Within r2SCAN meta-GGA, Mg4Ni in #87 is found to have a DOS(EF) of 0.33 per eV per atom. Within r2SCAN meta-GGA, NbB3 in #15 is found to have a 4d-projected local density of states at the Fermi level per eV per niobium atom of 0.59 and a 2p-projected local density of states at the Fermi level per eV per boron atom of 0.079. NiCr3(OH)6Cl2 in #166 was studied in r2SCAN+U, where its occupation n_3d per Ni atom equals 8.2, its centre of gravity of the occupied Ni 3d states with respect to the top of the valence band equals -4.21 eV, its occupation n_3d per Cr atom equals 4.4, its centre of gravity of the occupied Cr 3d states with respect to the top of the valence band equals -1.54 eV, its occupation n_2p per O atom equals 5.1 and its centre of gravity of the occupied O 2p states with respect to the top of the valence band equals -5.65 eV. Within r2SCAN meta-GGA, KSrY(BO3)2 in P21/m is found to have an effective mass of electrons of 0.55 mₑ. Within r2SCAN with HSE06 band edges, oxygen replacing phosphorus (OP) in sodium monophosphide in #19 (Wyckoff site 4a, x = 0.15, y = 0.18, z = 0.12) is found to have a number of unpaired electrons in the +1 charge state of 0.00, a number of unpaired electrons in the 0 charge state of 1 and a number of unpaired electrons in the -1 charge state of 0.00. Within r2SCAN+rVV10, Ca4La2Sb3O2 in #139 is found to have a principal EFG component Vzz at the Ca site of -2.86 ×10²¹ V/m², an asymmetry parameter of the electric field gradient at Ca of 0.44, a magnitude of e²qQ/h at the Ca site of 2.83 MHz, a highest Ca NQR frequency of 0.594 MHz, a principal EFG component Vzz at the La site of -11.7 ×10²¹ V/m² and an asymmetry parameter of the electric field gradient at La of 0.00. RbPtO6I in #149 ((11-20) in-plane biaxial strain of +0.8%) was studied in r2SCAN meta-GGA, where its calculated electronic band gap equals 2.55 eV. Within HSE06 hybrid DFT, HfTeO5 in #15 is found to have a calculated electronic band gap of 3.90 eV.